Computed values

crystal  symmetry  case  functional  result
Sc3Zr2In4  #12  -  DFT-r2SCAN  stiffness coefficient c11 127 GPa; stiffness coefficient c12 71.2 GPa; stiffness coefficient c13 48.2 GPa; stiffness coefficient c22 131 GPa; stiffness coefficient c23 45.7 GPa; stiffness coefficient c33 139 GPa
Na3As  #194  carbon dopant on an arsenic site (C_As)  r²SCAN with HSE06 band edges  trap level E_t − E_v (+2/+1) 0.53 eV; trap depth E_c − E_t (+2/+1) 0.21 eV; trap level E_t − E_v (+1/0) 0.69 eV; trap depth E_c − E_t (+1/0) 0.05 eV
RhVSe4  #8  -  r²SCAN+rVV10  volume 20.2 Å³ per atom
Ag4Zn7Al  #8  -  DFT-r2SCAN  stiffness coefficient c46 8.5 GPa
HgGa4P4Se  #160  -  DFT-r2SCAN  K/μ 1.80; P-wave velocity V_P 5.13 km s⁻¹; sound velocity v_T (shear mode) 2.90 km s⁻¹; v_m 3.22 km s⁻¹; Debye temp. 344 K; minimum lattice contribution to the thermal conductivity 0.78 W/mK
Cu6TaVS8  #115  -  DFT-r2SCAN  ordinary refractive index 2.507; refractive index for light polarized along the c axis 2.511
calcite-type InBO3  -  (01-12) face, terminated by a half-occupied layer of BO over O, from the bulk band edges  DFT-HSE06  surface ionization potential 9.20 eV
delafossite YCuO2  #166  -  HSE06+BSE  E_B of the lowest-lying direct exciton 0.934 eV; E_opt (first bright exciton) 3.462 eV; n_BSE(589 nm) 2.353
orthorhombic YSi (001) with a cubic HoHg (110) overlayer  -  -  r²SCAN+rVV10  work of separation (WoS) 2.11 J/m2; minimum atom–atom distance between film and substrate 2.77 Å; contact potential difference Φ(HoHg) − Φ(YSi) 0.59 eV
Hf4C3N  R-3m  -  r²SCAN, for its lowest face  γ_s 1.81 J/m2; WF 3.24 eV
NbSe3  #11  -  DFT-HSE06  computed E_gap 0.00 eV
SrGd2O4  #227  -  DFT-PBEsol  a-axis length 9.838 Å